Simulation summary

BaNiSi in Pnma, orthorhombic by r²SCAN => reflectance at 450 nm 37 %, reflectance at 550 nm 43 %, reflectance at 633 nm 45 %, reflectance at 650 nm 46 %
Bi7O5F11 in C2, monoclinic by HSE06, corrected for spin-orbit coupling (remark: it relaxed far from the starting structure) => heat of formation -1.9 eV/atom
PtHf4N3 in P63/mmc, hexagonal by GGA-PBEsol => mass density 15.02 g/cm3, formation energy ΔEcp relative to the most competing phases 112 meV atom⁻¹, DOS at EF 0.32 per eV per atom
Al4Sn2TeS in I-4, tetragonal by GGA-PBEsol => heat of formation -0.2 eV/atom
C11H12F3NO2 in P21 by r2SCAN+rVV10 => theoretical minimum direct band gap 4.58 eV
NiSi (011) [Pnma]/CuCl (110) [F-43m] interface by r2SCAN+rVV10 => shortest interatomic distance across the interface 2.13 Å, interfacial dipole -0.0641 eV
manganese titanate-I, u: 2.0, j: 0.76, double counting: following, bands: pbesol, kelvin: 600 by PBEsol+DMFT at 600 K with U = 2 eV and J = 0.76 eV, paramagnetic => gap in the paramagnetic DMFT spectral function 2.08 eV, maximum persistent local moment μ_loc (one Cartesian component, paramagnetic DMFT) 4.69 μB, largest equal-time local moment ⟨m_z²⟩^(1/2) from dynamical mean-field theory (DMFT) 4.72 μB
Nb3Mn2Ru in P4/mmm by r²SCAN => plasma energy 4.27 eV, root-mean-square Fermi velocity 4.73 ×10⁵ m/s, bulk resistivity × electron mean free path 13.9 ×10⁻¹⁶ Ω m², lowest plasma frequency ωp 3.54 eV, ωp,max 4.59 eV, ρλ product along the best axis 12.2 ×10⁻¹⁶ Ω m²
Sr2Zn2O2TeSe in P3m1, trigonal by r²SCAN => pressure coefficient of the band gap dE_g/dP 47.4 meV/GPa, theoretical change in band gap per unit volumetric strain -2.63 eV, theoretical direct band gap deformation potential ∂Eg,dir/∂ln V -2.63 eV, inverse volume compressibility 55.5 GPa
a-Ge27S23Se50 by r2SCAN with HSE06's shift (remark: a learned potential made the glass) => index of refraction at 1550 nm 2.284
Ba2ScTaS6 in R-3m, rhombohedral by r2SCAN shifted to the HSE06 gap => theoretical optical absorption onset relative to Eg 0.53 eV, energy at which direct absorption first reaches 10 per micrometre 1.95 eV, direct absorption coefficient at 589 nm 17 per μm, theoretical maximum power conversion efficiency of a 0.5 μm thick solar cell from direct absorption 19.6 %
Pd2Pt5Bi in Pbam by r²SCAN => Fermi-level density of states 0.88 per eV per atom
Zn2GeTe4 in I-42m, tetragonal, CB electrons by r2SCAN+SOC (remark: The undoped crystal's own electrons and holes change the coefficient by 10 μV/K or more up to 10¹⁸ per cm³ at 600 K and up to 10¹⁹ at 900 K, and the second set's often at heavier doping and lower temperature too. Those values hang on the gap, and on giving electrons and holes the same relaxation time. r2SCAN usually makes a gap too narrow. HSE06 gives these bands a gap of 0.88 eV) => Seebeck coefficient α for a doping density of 1e+18/cm³ at 600 K -409 uV/K, Seebeck coefficient α for a doping density of 1e+19/cm³ at 600 K -319 uV/K, Seebeck coefficient α for a doping density of 1e+20/cm³ at 600 K -160 uV/K, Seebeck coefficient α for a doping density of 1e+21/cm³ at 600 K -68 uV/K
Mg2ZrPt9 in P4/mmm by r²SCAN => main component Vzz of the EFG tensor at Mg 0.07 ×10²¹ V/m², EFG asymmetry parameter η at the Mg site 0.00, unsigned quadrupole coupling constant (QCC) of Mg 0.323 MHz, highest ν_NQR(Mg) 0.097 MHz, main component Vzz of the EFG tensor at Zr -0.50 ×10²¹ V/m², EFG asymmetry parameter η at the Zr site 0.00
Na14Cd2O9 in P-3, at 300 K by r²SCAN => κ_lat (a axis) 2.5 W/(m·K), b-direction phonon thermal conductivity kph 2.5 W/(m·K), lattice thermal conductivity along [001] 2.3 W/(m·K)
MoO3Cl in P1, triclinic by r2SCAN+rVV10 => in-plane electron effective mass 0.29 m0, electron DOS effective mass 1.5 m0, effective conduction band density of states (300 K) 4.5e+19 cm⁻³, energy offset of the second conduction band from the first 1.46 eV, effective hole mass 1.5 m0, effective mass of holes within the layers 0.98 m0